Computed values

C15 YIr2 in Fd-3m / DFT-PBEsol / conventional cell volume: 420.7 Å³ / number of atoms in the cell: 24 / volume per atom: 17.53 Å³
TiFe in Pm-3m / MS2 / cell volume V: 25.36 Å³ / number of formula units Z: 1
NbWO5 in I4mm / SevenNet-l3i5 (machine-learned potential) / unit cell volume: 269.6 Å³ / number of formula units Z: 2
HfTiAu2 in C2/m / MACE-MPA-0 (machine-learned potential) / unit cell volume: 294.1 Å³ / number of formula units Z: 4
BeZn3Se4 in P-43m / OFR2 / volume of the conventional unit cell: 167.6 Å³ / number of atoms in the cell: 8 / volume per atom: 20.96 Å³
WMoN2 in Imm2 / DFT-PBE / unit-cell volume: 82.10 Å³ / number of formula units Z: 2
KLiZnTe2 in I-4m2 / SOGGA / unit cell volume: 272.3 Å³ / number of atoms in the cell: 10
MnCoGe in Pnma / PET-OMat-S (machine-learned potential) / unit-cell volume: 155.2 Å³ / number of formula units Z: 4
Sr2Mg3Hg5 in P4/mbm / DFT-r2SCAN / cell volume: 499.2 Å³ / number of formula units Z: 2
Pt2S3Te in P3m1 / optB88-vdW / unit cell volume (6 atoms): 123.2 Å³
Cs3Au3Se4 in C2/m / r²SCAN+rVV10 / volume of the conventional unit cell (20 atoms): 695.6 Å³ / volume per atom: 34.78 Å³
MgZn5O6 in Cm / DFT-PBE / unit cell volume (24 atoms): 296.8 Å³ / volume per atom: 12.37 Å³
CsRbV2N4 in F-43m / rMS-RPBEl / unit cell volume: 588.8 Å³ / number of formula units Z: 4
TaMo3Au2 in Amm2 / DFT-HSE06 / unit cell volume: 195.6 Å³ / number of atoms in the cell: 12 / volume per atom: 16.30 Å³
BiSbIn2O6 in R3 / DFT (LDA) / unit cell volume (hexagonal axes, Z = 3): 423.4 Å³
Cu2SiS3 in Cmc21 / MACE-MPA-0 (machine-learned potential) / volume of the unit cell (Z = 4): 427.5 Å³ / volume per atom: 17.81 Å³
BaMg2Bi2 in P-3m1 / DFT-PBE / unit-cell volume (5 atoms): 174.9 Å³
MoSi2-type Hf2Cu / DFT-r2SCAN / unit cell volume (6 atoms): 111.2 Å³
FeSnSe3 in C222 / HSE06+D3 / cell volume V (Z = 4): 517.0 Å³
ScZr3C3Br2 in P21/m / DFT-r2SCAN / cell volume (Z = 2): 307.1 Å³
Cs3FeO4 in Pnma / r²SCAN+U / conventional cell volume (Z = 4): 713.0 Å³
La3As2Se in Immm / DFT-r2SCAN / unit cell volume: 351.8 Å³ / number of formula units Z: 2
La2Ni2Ga in Immm / SevenNet-l3i5 (machine-learned potential) / unit cell volume (Z = 2): 206.4 Å³
zinc-blende ScN in F-43m / PET-OMAD-S (machine-learned potential) / unit cell volume (8 atoms): 113.3 Å³ / volume per atom: 14.16 Å³
CuCdHgGaSe4 in I-4 / DFT-r2SCAN / unit-cell volume: 405.9 Å³ / number of atoms in the cell: 16
L10 NiPd in P4/mmm / MEAM (force field) / volume of the conventional unit cell (2 atoms): 26.24 Å³ / volume per atom: 13.12 Å³
Na8Al3InPb4 in P-6m2 / DFT-PBE / cell volume V (16 atoms): 473.6 Å³ / volume per atom: 29.60 Å³
Pb3Hf2S7 in I4/mmm / PET-OMat-S (machine-learned potential) / volume of the unit cell: 602.7 Å³ / number of atoms in the cell: 24 / volume per atom: 25.11 Å³
ZrHfCN in P4/mmm / MS2 / volume of the conventional unit cell (Z = 1): 48.48 Å³ / volume per atom: 12.12 Å³
CoNi3Cu2Sn2 in Fmmm / SCAN+rVV10 / volume of the unit cell (32 atoms): 404.9 Å³
Nd2Si2O7 in P-1 / DFT-HSE06 / volume of the unit cell (44 atoms): 560.1 Å³
MoRu8 in I4/mmm / DFT-r2SCAN / volume of the conventional unit cell: 249.2 Å³ / number of formula units Z: 2